Simulation summary

r²SCAN run on scandium carbide (Sc₄C) (P3̄m1) (remark: the magnetic order is undecided) finished: total magnetic moment = 1.38 μB/formula unit
r2SCANh run on Y16MnGa15O48 (P1) (remark: the magnetic order is undecided) finished: total magnetic moment = 4.0 μB/formula unit
PBE run on L21 Fe₂TiAl finished: total magnetic moment = 0.93 μB/formula unit
LDA run on CoCu2Al3 (P3m1) finished: total magnetic moment = 0.41 μB/formula unit